DFT results

Sr2CuO4 (I4/mmm) by optB86b-vdW → unit cell volume (Z = 2) 183.8 Å³
GaHg2LiS4 (I-42m) by r2SCAN+rVV10 → cell volume V 361.0 Å³, number of atoms in the cell 16
AgK5O2Se (P4/mmm) by HISS → volume of the conventional unit cell 254.5 Å³, number of formula units Z 1
Mn3Co3SiAs2 (P-62m) by PBE → unit cell volume 113.0 Å³, number of atoms in the cell 9
Zn2Ge (Fm-3m) by LDA → volume of the unit cell (Z = 4) 201.6 Å³
Li4H3O3Br (P2_1/m) by PBE → unit cell volume (Z = 2) 272.3 Å³, volume per atom 12.38 Å³
Mg5SSe4 (Imm2) by PET-MAD-S 1.6 (machine-learned potential) → volume of the unit cell 512.2 Å³, number of atoms in the cell 20, volume per atom 25.61 Å³
chlorargyrite (silver(I) chloride) by r²SCAN → unit cell volume 170.7 Å³, number of formula units Z 4, volume per atom 21.34 Å³
Cs2ZnSn (Cmcm) by r²SCAN → volume of the conventional unit cell 706.4 Å³, number of atoms in the cell 16, volume per atom 44.15 Å³
Pb4SSe2Te (R3m) by PET-MAD-S 1.6 (machine-learned potential) → volume of the conventional unit cell (hexagonal axes) 724.6 Å³, number of atoms in the cell 24
MoRuBa3LiO9 (P-3m1) by r2SCAN+U+rVV10 → unit-cell volume 411.3 Å³, number of formula units Z 2
ScLuAl2O6 (P21/c) by PBEsol → unit cell volume (Z = 2) 218.7 Å³, volume per atom 10.93 Å³
Ni2TaSe3 (P2_1/m) by r2SCAN+rVV10 → unit-cell volume 230.3 Å³, number of atoms in the cell 12, volume per atom 19.19 Å³
Ag2CO3 (P21/m) by r2SCAN+D4 → unit cell volume (12 atoms) 146.5 Å³
InSr2KBr6 (R3) by r²SCAN → cell volume (hexagonal axes, Z = 3) 1167 Å³
Pd6NbTa (P-6m2) by PET-OMat-S (machine-learned potential) → cell volume V 124.6 Å³, number of formula units Z 1